C6H18N8O6S2 [P-1] by r2SCAN+D3(BJ) -> volume of the unit cell (Z = 1) 356.9 Å³
NbWSe2Te2 [#156] by rVV10 -> volume of the unit cell (6 atoms) 147.9 Å³, volume per atom 24.65 Å³
SiGeO4 [#4] by CHGNet 0.3.0 (machine-learned potential) -> volume of the unit cell 192.1 Å³, number of atoms in the cell 12, volume per atom 16.01 Å³
YO2 [#12] by DFT (PBEsol) -> volume of the unit cell 151.6 Å³, number of atoms in the cell 12
Mn2Fe5Co [#160] by MEAM (force field) -> volume of the unit cell (hexagonal axes) 283.5 Å³, number of formula units Z 3, volume per atom 11.81 Å³
LiAgGa2S4 [#82] by DFT (r2SCAN) -> volume of the unit cell (16 atoms) 332.3 Å³, volume per atom 20.77 Å³
rutile SnO2 by PET-OMat-S (machine-learned potential) -> volume of the unit cell 75.77 Å³, number of formula units Z 2
Hf(AsO4)Cl [#15] by DFT (r2SCAN) -> volume of the unit cell (Z = 4) 480.5 Å³
CsCl-type PdLi [#221] by DFT (PBEsol) -> volume of the unit cell (Z = 1) 25.81 Å³, volume per atom 12.90 Å³
InSe [#88] by r2SCAN+rVV10 -> volume of the unit cell 1037 Å³, number of formula units Z 16
EuPtIn [Pnma] by DFT (PBE) -> volume of the unit cell 285.1 Å³, number of formula units Z 4
HfZr2N3 [P-3m1] by PET-MAD-S 1.6 (machine-learned potential) -> volume of the unit cell (Z = 1) 72.02 Å³
SnGe4STe4 [#160] by rev-vdW-DF2 -> volume of the unit cell (hexagonal axes, 30 atoms) 812.2 Å³
Ba2GaZrO5F [#99] by hybrid DFT (HSE06) -> volume of the unit cell 139.1 Å³, number of atoms in the cell 10
ScAlN2 [#166] by MACE-MPA-0 (machine-learned potential) -> volume of the unit cell (hexagonal axes) 119.8 Å³, number of atoms in the cell 12
C6H6S6 [P21/c] by rVV10 -> volume of the unit cell (36 atoms) 479.6 Å³